[HSE06 + spin-orbit coupling] Sr2SiSe2S2 (P21/m), holes: S at carrier concentration 1e+18 cm⁻³ and T = 300 K = 470 μV K⁻¹, S at carrier concentration 1e+19 cm⁻³ and T = 300 K = 276 μV K⁻¹, S at carrier concentration 1e+20 cm⁻³ and T = 300 K = 114 μV K⁻¹, S at carrier concentration 1e+21 cm⁻³ and T = 300 K = 32 μV K⁻¹
[r2SCAN + spin-orbit coupling] BeP2 (beryllium diphosphide) (P21/c), n-type carriers: S at carrier concentration 1e+18 cm⁻³ and T = 300 K = -512 μV K⁻¹, S at carrier concentration 1e+19 cm⁻³ and T = 300 K = -316 μV K⁻¹, S at carrier concentration 1e+20 cm⁻³ and T = 300 K = -137 μV K⁻¹, S at carrier concentration 1e+21 cm⁻³ and T = 300 K = -40 μV K⁻¹
[HSE06 + spin-orbit coupling] spinel Y2MgSe4, n-type carriers: S at carrier concentration 1e+18 cm⁻³ and T = 300 K = -362 μV K⁻¹, S at carrier concentration 1e+19 cm⁻³ and T = 300 K = -176 μV K⁻¹, S at carrier concentration 1e+20 cm⁻³ and T = 300 K = -53 μV K⁻¹
[r2SCAN + spin-orbit coupling] cubic antiperovskite Ca3GeO, hole carriers (remark: The undoped crystal's own electrons and holes change the coefficient by 10 μV/K or more up to 10¹⁹ per cm³ at 600 K and up to 10¹⁹ at 900 K, and the second set's often at heavier doping and lower temperature too. Those values hang on the gap, and on giving electrons and holes the same relaxation time. r2SCAN usually makes a gap too narrow. HSE06 gives these bands a gap of 0.44 eV): S at carrier concentration 1e+18 cm⁻³ and T = 300 K = 284 μV K⁻¹, S at carrier concentration 1e+19 cm⁻³ and T = 300 K = 133 μV K⁻¹, S at carrier concentration 1e+20 cm⁻³ and T = 300 K = 59 μV K⁻¹
[HSE06 + spin-orbit coupling] Bi3InSn2Se8 (C2/m), hole carriers: S at carrier concentration 1e+18 cm⁻³ and T = 300 K = -68 μV K⁻¹, S at carrier concentration 1e+19 cm⁻³ and T = 300 K = 229 μV K⁻¹, S at carrier concentration 1e+20 cm⁻³ and T = 300 K = 139 μV K⁻¹, S at carrier concentration 1e+21 cm⁻³ and T = 300 K = 29 μV K⁻¹
[HSE06 + spin-orbit coupling] Mg2AuAlSe4 (I-42m), n-type carriers: S at carrier concentration 1e+18 cm⁻³ and T = 300 K = -273 μV K⁻¹, S at carrier concentration 1e+19 cm⁻³ and T = 300 K = -106 μV K⁻¹, S at carrier concentration 1e+20 cm⁻³ and T = 300 K = -28 μV K⁻¹
[r2SCAN + spin-orbit coupling] LiBa2B5O10 (P21/m), hole carriers (remark: The holes are so heavy that they may hop rather than move in bands, which the calculation assumes): S at carrier concentration 1e+18 cm⁻³ and T = 300 K = 700 μV K⁻¹, S at carrier concentration 1e+19 cm⁻³ and T = 300 K = 502 μV K⁻¹, S at carrier concentration 1e+20 cm⁻³ and T = 300 K = 305 μV K⁻¹, S at carrier concentration 1e+21 cm⁻³ and T = 300 K = 118 μV K⁻¹
[r2SCAN + spin-orbit coupling] ZrOS (zirconium oxysulfide) (P213), hole carriers: S at carrier concentration 1e+18 cm⁻³ and T = 300 K = 556 μV K⁻¹, S at carrier concentration 1e+19 cm⁻³ and T = 300 K = 359 μV K⁻¹, S at carrier concentration 1e+20 cm⁻³ and T = 300 K = 179 μV K⁻¹, S at carrier concentration 1e+21 cm⁻³ and T = 300 K = 70 μV K⁻¹